Formula  Space group  Functional  Result
double perovskite Ba2ScNbO6  Fm-3m  CHGNet 0.3.0 (machine-learned potential)  unit cell volume 579.0 Å³; number of formula units Z 4
VPt2Ga  P63/mmc  DFT-PBEsol  unit cell volume 122.5 Å³; number of atoms in the cell 8
CuPt-ordered In<sub>0.5</sub>Ga<sub>0.5</sub>Sb  -  MACE-MPA-0+D3(BJ) (machine-learned potential)  unit cell volume (hexagonal axes) 380.6 Å³; number of atoms in the cell 12
WSi<sub>2</sub>  #69  PET-OMat-S (machine-learned potential)  unit cell volume (12 atoms) 164.1 Å³
ullmannite-type IrSbSe  -  SevenNet-l3i5 (machine-learned potential)  unit cell volume 246.7 Å³; number of atoms in the cell 12
Ti<sub>2</sub>MoN<sub>3</sub>  #164  WC  unit cell volume (Z = 1) 57.43 Å³
ZrNiIn  P-62m  DFT (r2SCAN)  unit cell volume 158.9 Å³; number of atoms in the cell 9
CuNb  #221  DFT (LDA)  unit cell volume 28.67 Å³; number of atoms in the cell 2
MoB<sub>2</sub>O<sub>6</sub>  #17  DFT (r2SCAN)  unit cell volume 452.9 Å³; number of formula units Z 4
Be5Pt  F-43m  MS2  unit cell volume 212.0 Å³; number of atoms in the cell 24
CoGeNS<sub>2</sub>  #14  r2SCAN+rVV10  unit cell volume 297.2 Å³; number of formula units Z 4
Li<sub>2</sub>Hg<sub>2</sub>IrO<sub>6</sub>  #12  DFT (r2SCAN)  unit cell volume 279.0 Å³; number of formula units Z 2
TiInSi  #63  r2SCAN+SOC  unit cell volume (12 atoms) 209.1 Å³; volume per atom 17.42 Å³
Cs<sub>2</sub>PaUO<sub>6</sub>  #225  hybrid DFT (HSE06)  unit cell volume 676.4 Å³; number of formula units Z 4
Ga<sub>2</sub>B<sub>4</sub>N<sub>5</sub>Sb  #156  rVV10  unit cell volume (Z = 1) 136.9 Å³; volume per atom 11.41 Å³
KNa<sub>2</sub>AlO<sub>3</sub>  #62  DFT (r2SCAN)  unit cell volume 387.0 Å³; number of formula units Z 4
HgTeS<sub>3</sub>  #9  DFT (r2SCAN)  unit cell volume (20 atoms) 569.6 Å³
LuNi2B2C  I4/mmm  DFT (r2SCAN)  unit cell volume 124.8 Å³; number of formula units Z 2
ordered As<sub>0.5</sub>P<sub>0.5</sub>Bi<sub>2</sub>  #8  rVV10  unit cell volume (12 atoms) 387.5 Å³
TaGeSi  #107  DFT-PBE  unit cell volume (6 atoms) 93.78 Å³
SnZrBr<sub>6</sub>  #12  rVV10  unit cell volume 531.2 Å³; number of atoms in the cell 16; volume per atom 33.20 Å³
Mg<sub>2</sub>HgS<sub>2</sub>Te  #36  DFT (r2SCAN)  unit cell volume (24 atoms) 640.2 Å³
ZrWAlC  #187  SevenNet-l3i5 (machine-learned potential)  unit cell volume (Z = 2) 120.6 Å³; volume per atom 15.08 Å³
Cs<sub>2</sub>Hg<sub>3</sub>Te<sub>4</sub>  #132  r2SCAN+rVV10  unit cell volume (Z = 2) 673.2 Å³